DFT-HSE06 predicts that ordered Cd₀.₇₅Hg₀.₂₅Te (R3m, no. 160) has a unit cell volume (hexagonal axes, 24 atoms) of 848.1 Å³.

rev-vdW-DF2 predicts that B11 TiAu (P4/nmm) has a unit cell volume of 67.16 Å³ and a number of atoms in the cell of 4.

DFT-r2SCAN gives Ga₃CoGd₂ (P6/mmm, no. 191) a unit cell volume (Z = 2) of 238.4 Å³.

DFT-PBE predicts that AlGaInSb₃ (P3m1, no. 156) has a unit cell volume of 386.6 Å³ and a number of atoms in the cell of 12.

DFT-r2SCAN gives KCsSb₃ (Fmmm, no. 69) a unit cell volume (40 atoms) of 1790 Å³ and a volume per atom of 44.76 Å³.

DFT-r2SCAN predicts that Al₂Mo (P6₂22, no. 180) has a unit cell volume (9 atoms) of 136.8 Å³.

DFT-HSE06 predicts that ordered Sn₀.₅Si₀.₅O₂ (Pmmm, no. 47) has a unit cell volume (12 atoms) of 119.8 Å³.

DFT-PBE predicts that Ta₂Ba₂O₇ (Imma, no. 74) has a unit cell volume (44 atoms) of 665.9 Å³.

DFT-HSE06 predicts that Na2AuSb (Cmcm) has a unit cell volume of 417.6 Å³, a number of atoms in the cell of 16 and a volume per atom of 26.10 Å³.

MACE-MPA-0 (machine-learned potential) predicts that NbN (niobium nitride) (P6̄2m, no. 189) has a unit cell volume of 69.39 Å³, a number of formula units Z of 3 and a volume per atom of 11.56 Å³.

DFT-r2SCAN predicts that stannite Cu2HgGeS4 (I-42m) has a unit cell volume of 318.2 Å³ and a number of atoms in the cell of 16.

PET-OMat-S (machine-learned potential) predicts that Ga₂S₃ (gallium(III) sulfide) (R3̄, no. 148) has a unit cell volume (hexagonal axes) of 583.7 Å³ and a number of formula units Z of 6.

HSE12 predicts that PtPdMgGe₂ (I4̄m2, no. 119) has a unit cell volume (Z = 2) of 179.5 Å³ and a volume per atom of 17.95 Å³.

AM05 gives B3 beryllium telluride a unit cell volume of 177.8 Å³ and a number of formula units Z of 4.

DFT-PBEsol gives Pd₂LaAs₂ (I4/mmm, no. 139) a unit cell volume (10 atoms) of 190.9 Å³ and a volume per atom of 19.09 Å³.

N12 predicts that Ti₃NbC₂ (Pm, no. 6) has a unit cell volume of 77.68 Å³ and a number of formula units Z of 1.